First-principles data

NiTi2O5 (C2/c, monoclinic) (at 300 K) was studied in r2SCAN+U, where its single-grain lattice thermal conductivity κl (a axis, 100 nm grain) equals 5.2 W/(m·K), its intragranular κ_lat along the b axis (grain size 100 nm) equals 5.4 W/(m·K) and its c-axis κph within one 100 nm crystallite equals 6.9 W/(m·K).

In3SnO6 (R-3, rhombohedral) (at 600 K) was studied in r2SCAN (remark: metallic, and in good metals electrons carry most of the heat; by r2SCAN, their part is 44 W/(m K) at 300 K; the lattice part leaves out scattering by electrons, so may be too high), where its single-grain lattice thermal conductivity κl (a axis, 100 nm grain) equals 2.0 W/(m·K), its intragranular κ_lat along the b axis (grain size 100 nm) equals 2.0 W/(m·K) and its c-axis κph within one 100 nm crystallite equals 1.6 W/(m·K).

Within r2SCAN, ReAlGe (I4mm, tetragonal) (at 600 K) is found to have a single-grain lattice thermal conductivity κl (a axis, 100 nm grain) of 7.5 W/(m·K), an intragranular κ_lat along the b axis (grain size 100 nm) of 7.5 W/(m·K) and a c-axis κph within one 100 nm crystallite of 6.4 W/(m·K).

Within r2SCAN, Na2HfSi2O7 (P-1, triclinic) (at 300 K) is found to have a single-grain lattice thermal conductivity κl (a axis, 100 nm grain) of 1.9 W/(m·K), an intragranular κ_lat along the b axis (grain size 100 nm) of 1.7 W/(m·K) and a c-axis κph within one 100 nm crystallite of 1.7 W/(m·K).

YZnAsO (P4/nmm, tetragonal) (at 600 K) was studied in r2SCAN, where its single-grain lattice thermal conductivity κl (a axis, 100 nm grain) equals 2.9 W/(m·K), its intragranular κ_lat along the b axis (grain size 100 nm) equals 2.9 W/(m·K) and its c-axis κph within one 100 nm crystallite equals 0.94 W/(m·K).

Within r2SCAN, IrSi3As2 (P1, triclinic) (at 300 K) is found to have a single-grain lattice thermal conductivity κl (a axis, 100 nm grain) of 7.2 W/(m·K), an intragranular κ_lat along the b axis (grain size 100 nm) of 8.3 W/(m·K) and a c-axis κph within one 100 nm crystallite of 6.2 W/(m·K).

α-NaFeO2-type SrHfN2 (R-3m) (at 300 K) was studied in r2SCAN, where its single-grain lattice thermal conductivity κl (a axis, 100 nm grain) equals 6.3 W/(m·K), its intragranular κ_lat along the b axis (grain size 100 nm) equals 6.3 W/(m·K) and its c-axis κph within one 100 nm crystallite equals 4.0 W/(m·K).

K2HgSnSe4 (I-42m) (at 300 K) was studied in r2SCAN+rVV10, where its single-grain lattice thermal conductivity κl (a axis, 100 nm grain) equals 0.43 W/(m·K), its intragranular κ_lat along the b axis (grain size 100 nm) equals 0.43 W/(m·K) and its c-axis κph within one 100 nm crystallite equals 1.1 W/(m·K).

Within r2SCAN, KNdPdO3 (C2/m, monoclinic) (at 300 K) is found to have a single-grain lattice thermal conductivity κl (a axis, 100 nm grain) of 3.5 W/(m·K), an intragranular κ_lat along the b axis (grain size 100 nm) of 4.0 W/(m·K) and a c-axis κph within one 100 nm crystallite of 1.2 W/(m·K).

K2PtBr4 (P4/mmm, tetragonal) (at 300 K) was studied in r2SCAN+rVV10, where its single-grain lattice thermal conductivity κl (a axis, 100 nm grain) equals 0.61 W/(m·K), its intragranular κ_lat along the b axis (grain size 100 nm) equals 0.61 W/(m·K) and its c-axis κph within one 100 nm crystallite equals 0.47 W/(m·K).

Mg4VO5 (I4/m, tetragonal) (at 600 K) was studied in r2SCAN+U, where its single-grain lattice thermal conductivity κl (a axis, 100 nm grain) equals 9.9 W/(m·K), its intragranular κ_lat along the b axis (grain size 100 nm) equals 9.9 W/(m·K) and its c-axis κph within one 100 nm crystallite equals 10 W/(m·K).